crystal; symmetry; theory; cell volume V (hexagonal axes, 24 atoms) [Å³]; volume per atom [Å³]
In₃GaSe₃S; R3m, #160; HSE06+D3(BJ); 630.0; 26.25